orthorhombic Al6Mn, Ru at infinite dilution; r²SCAN (remark: it replaces Mn); E_sol at the solubility limit: -0.14 eV; solute relaxation volume: 0.0 Å³ per solute atom
Ni3MgB2 (P6_422, #181), As at infinite dilution; r²SCAN (remark: it replaces B); E_sol at the solubility limit: 1.82 eV; solute relaxation volume: 14.6 Å³ per solute atom
beta1-AlCu3 (Fm-3m, #225), Mg at infinite dilution; r²SCAN (remark: it replaces Al); E_sol at the solubility limit: 0.35 eV; solute relaxation volume: 3.2 Å³ per solute atom
Cu2HgSnTe4 (I-42m), dilute Co solute; r2SCAN+rVV10 (remark: it replaces Hg); E_sol at the solubility limit: 0.54 eV; solute relaxation volume: -18.3 Å³ per solute atom; impurity moment μ_imp: 2.2 μ_B
rock-salt TaC, Pt at infinite dilution; r²SCAN (remark: it replaces C); E_sol at the solubility limit: 4.24 eV; solute relaxation volume: 15.1 Å³ per solute atom; binding energy E_b of the most strongly bound adjacent solute–vacancy pair: -0.26 eV
Ir2La5 (C2/c, #15), Si at infinite dilution; r²SCAN (remark: it replaces Ir); E_sol at the solubility limit: 0.40 eV; solute relaxation volume: 4.9 Å³ per solute atom
Pd2FeSe2 (Ibam, #72), S at infinite dilution; r²SCAN (remark: it replaces Se); E_sol at the solubility limit: 0.23 eV; solute relaxation volume: -3.1 Å³ per solute atom
AlB2-type ScB2, Si at infinite dilution; r²SCAN (remark: it replaces B); E_sol at the solubility limit: 0.64 eV; solute relaxation volume: 9.4 Å³ per solute atom; binding energy E_b of the most strongly bound adjacent solute–vacancy pair: 0.45 eV
Mn2VTi (P4/mmm, #123), Cu at infinite dilution; r²SCAN (remark: it replaces Ti); E_sol at the solubility limit: 0.60 eV; solute relaxation volume: 6.1 Å³ per solute atom; impurity moment μ_imp: 0.1 μ_B
In3Ir2NiY3 (P-62m, #189), Al at infinite dilution; r²SCAN (remark: it replaces In); E_sol at the solubility limit: 0.31 eV; solute relaxation volume: -5.7 Å³ per solute atom
L12 GaFe3, Zr at infinite dilution; r²SCAN (remark: it replaces Fe); E_sol at the solubility limit: 2.06 eV; solute relaxation volume: 12.1 Å³ per solute atom; impurity moment μ_imp: -0.5 μ_B
CuTiBaAs2 (I-4m2, #119), Mn at infinite dilution; r²SCAN (remark: it replaces Ti); E_sol at the solubility limit: -0.49 eV; solute relaxation volume: -0.1 Å³ per solute atom; impurity moment μ_imp: -4.0 μ_B
V6C5 (P3112), dilute Si solute; r²SCAN (remark: it replaces V); E_sol at the solubility limit: 2.96 eV; solute relaxation volume: -1.0 Å³ per solute atom
Al9Ir2Ba (P6/mmm, #191), Si at infinite dilution; r²SCAN (remark: it replaces Al); E_sol at the solubility limit: 0.70 eV; solute relaxation volume: -2.4 Å³ per solute atom
RuCa2O4 (P2_1/c, #14), Sr at infinite dilution; r²SCAN (remark: it replaces Ca); E_sol at the solubility limit: 0.19 eV; solute relaxation volume: 4.1 Å³ per solute atom
Al3Ti (I4/mmm, #139), Rh at infinite dilution; r²SCAN (remark: it replaces Ti); E_sol at the solubility limit: 0.75 eV; solute relaxation volume: -4.9 Å³ per solute atom
In2Sc6O (Fm-3m, #225), Rh at infinite dilution; r²SCAN (remark: it replaces In); E_sol at the solubility limit: 0.89 eV; solute relaxation volume: -10.2 Å³ per solute atom
1T-TiSe2, Mn at infinite dilution; r2SCAN+rVV10 (remark: it replaces Ti); E_sol at the solubility limit: 0.21 eV; solute relaxation volume: -2.0 Å³ per solute atom; impurity moment μ_imp: 3.2 μ_B
Pt8Ti (I4/mmm, #139), Cu at infinite dilution; r²SCAN (remark: it replaces Ti); E_sol at the solubility limit: 0.08 eV; solute relaxation volume: -2.2 Å³ per solute atom
Heusler GaPd2Sc, Mn at infinite dilution; r²SCAN (remark: it replaces Sc); E_sol at the solubility limit: 0.13 eV; solute relaxation volume: -4.4 Å³ per solute atom; impurity moment μ_imp: 4.0 μ_B